| compound | symmetry | functional | result |
|---|---|---|---|
| Na3Sn2ClF6 | R-3c | DFT (r2SCAN) | minimum Sn–F interatomic distance 2.08 Å; minimum Na–F interatomic distance 2.27 Å; minimum Na–Cl interatomic distance 2.82 Å |
| triclinic Zn<sub>2</sub>FeTi<sub>2</sub>Sb(PO<sub>4</sub>)<sub>6</sub> | P1 | r2SCAN+U | mean atomic volume 12.3 Å³ per atom |
| C40 TaSi2 | P6222 | DFT (r2SCAN) | combined compliance S11 + S12 (0 K) 2.41 1/TPa; S<sub>13</sub> at 0 K -0.47 1/TPa; S<sub>33</sub> at 0 K 2.27 1/TPa |
| orthorhombic GaAl<sub>2</sub>P<sub>3</sub> | Imm2 | DFT (PBEsol) | theoretical density 2.949 g/cm^3; average nearest-neighbor distance 2.362 Å; lattice parameter a 3.861 Å; b-axis length 11.58 Å; c-axis lattice parameter 5.456 Å; mean distance d<sub>avg</sub> of the 4 nearest atoms from the P site 2.363 Å |